Calculated properties

MoS2 in P63mc, #186 by PBEsol+DMFT => Sommerfeld coefficient γ 3.009 mJ/(mol K²)
BaAuP in Cmcm, #63 by r²SCAN+rVV10 => E_above_hull 49 meV/atom, cohesive energy 4.19 eV/atom, density of states at the Fermi level 0.009 per eV per atom, bare linear specific-heat coefficient γ_b 0.06 mJ/(mol K²), D_calc 7.43 g/cm^3, formation energy E_f calculated with spin–orbit coupling (SOC) -0.987 eV/atom